Simulation summary

Rb₃Tl₂PaS₆ [C2/m, no. 12]
functional: r²SCAN+rVV10
formation energy relative to the convex hull: 62 meV per atom
cohesive energy per atom: 3.92 eV per atom
total DOS at the Fermi energy: 0.22 per eV per atom
band-structure Sommerfeld coefficient γ_band: 6.2 mJ/(mol K²)
D_calc: 5.31 g/cm³
DFT+SOC formation energy: -1.193 eV per atom